Simulation summary

## MgGeTeO₆ in No. 146
HSE06 results
unit cell volume (hexagonal axes): 311.0 Å³
number of atoms in the cell: 27
volume per atom: 11.52 Å³

## InGeGaSe₃ in No. 42
HISS results
unit-cell volume (24 atoms): 551.4 Å³

## Sr₂NiCuAl₄ in No. 38
r²SCAN results
volume of the unit cell: 340.0 Å³
number of atoms in the cell: 16
volume per atom: 21.25 Å³

## GdLu₃O₆ in No. 73
r²SCAN results
volume of the unit cell (80 atoms): 1148 Å³

## MgNiIn in No. 62
r2SCAN+rVV10 results
unit cell volume: 222.6 Å³
number of atoms in the cell: 12

## Al₃GaP₂As₂ in No. 139
GFN1-xTB (tight binding) results
conventional cell volume: 275.2 Å³
number of formula units Z: 2
volume per atom: 17.20 Å³

## AlTaO₄ in No. 65
r²SCAN results
unit-cell volume (12 atoms): 124.0 Å³

## Sr₁₇Ca₁₂ in No. 217
r²SCAN results
volume of the conventional unit cell: 3008 Å³
number of formula units Z: 2
volume per atom: 51.87 Å³

## Ni₆CrO₈ in No. 225
r2SCAN+U+rVV10 results
unit-cell volume (Z = 4): 574.2 Å³
volume per atom: 9.570 Å³

## HfNbInC in P-3m1
r2SCAN+SOC results
unit cell volume (8 atoms): 133.2 Å³

## Rb₂TlCrF₆ in No. 225
r2SCAN+U results
unit-cell volume (Z = 4): 736.0 Å³

## CuPt₃O₆ in No. 65
r2SCAN+rVV10 results
unit cell volume (Z = 2): 221.4 Å³

## Ni₂PdSnO₅ in No. 1
r2SCAN+U+rVV10 results
cell volume: 207.5 Å³
number of atoms in the cell: 18

## cubic CoZrF₆
PET-OMat-S (machine-learned potential) results
cell volume (Z = 4): 539.5 Å³

## NaNbBr2Cl6 in P-1
r2SCAN+rVV10 results
conventional cell volume: 284.0 Å³
number of formula units Z: 1

## HfCo₄Ni in No. 216
r²SCAN results
unit cell volume (Z = 4): 297.4 Å³

## Zr₇Ta₃N₅ in No. 38
r²SCAN results
unit cell volume: 446.7 Å³
number of atoms in the cell: 30

## Sc₃MgNi in No. 11
r²SCAN results
unit cell volume: 217.0 Å³
number of formula units Z: 2
volume per atom: 21.70 Å³

## cubic BaZrO3 in Pm-3m
GGA-PBEsol results
volume of the unit cell (Z = 1): 73.15 Å³

## Ta2NbCN2 in Cm
SG4 results
cell volume V: 129.8 Å³
number of formula units Z: 2

## LaOSe in No. 64
HSE06 results
volume of the unit cell (Z = 8): 500.4 Å³

## PdNiGe in P63/mmc
PET-OMat-S (machine-learned potential) results
volume of the conventional unit cell (6 atoms): 82.95 Å³
volume per atom: 13.82 Å³

## Ti₂ZnGa in No. 139
GGA-PBEsol results
cell volume V: 119.5 Å³
number of formula units Z: 2

## Ni₂MnSb in No. 221
MACE-MPA-0 (machine-learned potential) results
volume of the conventional unit cell: 233.0 Å³
number of atoms in the cell: 16
volume per atom: 14.56 Å³